formula  symmetry  theory  remark  magnetic moment [μB/formula unit]
FeCo3Ge  Cmcm  r²SCAN+rVV10  -  7.59
ScHfN2  Fd-3m  DFT-r2SCAN  -  0.00
PuCo₂  Fd3̄m  mBEEF  doubtful  3.07
CaGeSiO₅  C2/c  DFT-HSE06  -  0.00
ZnFeGe₂O₆  C2/c  r²SCAN+U  -  0.00
Rb₃La₃Ta₅ReO₂₁  P1  r²SCANh  -  0.00
K₃AgMg₄(AsO₄)₂(PO₄)₂·4H₂O  P1  DFT-HSE06  -  0.00
Ba₂CoAgN₂  Pmmm  AM05  -  0.00
Ho4PdGa12  Im-3m  DFT-r2SCAN  4f moments left out  0.00
ScZr₃Mn₈  Cm  DFT-r2SCAN  -  4.70
Mg4ThN4  I4/m  DFT-r2SCAN  -  0.00
TiVMo₂O₆  R3  DFT-r2SCAN  doubtful; other calculations of this phase find no net moment  3.13
Zn₂SnO₃(CO₃)  P2/m  r²SCAN+rVV10  -  0.00
Cd₈Zn₈OSe₇S₈  P1  DFT-r2SCAN  -  0.00
SrIrBe  Imma  DFT-r2SCAN  -  0.00
ZrTi₆Sn₄  R3̄m  DFT-r2SCAN  -  0.00
La₂WO₆  P2₁2₁2₁  DFT-r2SCAN  -  0.00
HfMn₂S₆  P3̄m1  r²SCAN+rVV10  -  6.00
LaNi₂P₂  I4/mmm  DFT-PBE  -  0.00
K₂LiCr₃F₁₂  R3̄m  DFT-r2SCAN  another spin order may be lower  9.0
Hf₃ZrTi₅  P6̄2m  DFT (LDA)  -  0.00
FeCoSi  Pnma  optPBE-vdW  -  2.20
Tb₁₁CdAuGe₈Si₃O₄₂  P3̄m1  DFT-r2SCAN  4f moments left out  0.00
β-boric oxide  Cmc2₁  r²SCAN0  -  0.00
Tl₅Se₂Cl  I4/mcm  r²SCAN+rVV10  -  0.00
BaCo₂Si  P6₃/mmc  HISS  another spin order may be lower  3.89
RbCrF4  P4/mbm  r²SCAN+rVV10  -  0.00
Sm₂CdSb₄  P4̄m2  DFT-r2SCAN  4f moments left out  0.00
CaCl2F8  P4/mcc  DFT-r2SCAN  -  0.00
Ba₂Ag₆Al₁₁  R3̄m  DFT-r2SCAN  -  0.00
Li₃AgB₂  P3m1  DFT-r2SCAN  -  0.00
ZrTiTaB₆  P6₃/mmc  DFT-r2SCAN  -  0.00